KAsSe2 [Cc, #9] by r²SCAN+rVV10 -> electron mass (along b) 0.64 m_e, electron mass (at 3° from a) 0.87 m_e, electron mass (at 3° from the normal to the ab plane) 1.7 m_e
C17H16Cl2FePdS2 [P-1], 57Fe Mössbauer spectrum by r²SCAN+rVV10 -> isomer shift against α-iron (Fe) 0.39 mm/s, quadrupole splitting (Fe) 1.94 mm/s, field gradient Vzz (Fe) 11.6 ×10²¹ V/m², field gradient's asymmetry (Fe) 0.16
Sn3SrNa2O8 [R3m, #160] by r2SCAN meta-GGA -> nearest neighbours (Sn–O) 2.06 Å, nearest neighbours (Na–O) 2.25 Å, nearest neighbours (Sr–O) 2.32 Å
PtGe2O4 [P21/c] by r²SCAN+rVV10 -> onset of strong absorption (10 per μm) 2.426 eV, reflectance at 589 nm 22.73 %, refractive index at 589 nm 2.778, extinction coefficient at 589 nm 0.329, refractive index at 193 nm 2.280, extinction coefficient at 193 nm 1.320
InMg2Sc3 [P-3m1, #164] by r2SCAN meta-GGA -> Curie Weiss temperature 16 K
K3AcPu2O9 [C2] by r²SCAN+U -> energy above hull 71 meV/atom, density 6.40 g/cm³
Al4GaAg2 [R-3m, #166] by r2SCAN meta-GGA -> colour CIELAB (L*) 91, colour CIELAB (a*) 1, colour CIELAB (b*) -1, colour CIELAB (C*) 1
CoFeSi [P-62m, #189] by r2SCAN meta-GGA -> permittivity at 633 nm (ε1) 0.99, permittivity at 633 nm (ε2) 22
2H-GeSi by r²SCAN+rVV10 -> net moment 0.00 μB per atom
Y3C [R-3m, #166] by r2SCAN meta-GGA -> shear modulus 28.2 GPa, Young's modulus 71.8 GPa, Poisson ratio 0.27, density 4.44 g/cm³, hydrostatic bulk modulus 51.6 GPa, universal anisotropy index 2.7
Ba3Au4Sn4 [Immm] by r2SCAN meta-GGA -> volume 29.2 Å³ per atom
Cu2NiWO5 [P4/nmm] by r²SCAN+U -> largest atomic moment 1.68 μB, magnetisation 0.00 T, size of the spin polarisation at Fermi level 0.00 %, lead of parallel spins over the best other order -10 meV per magnetic atom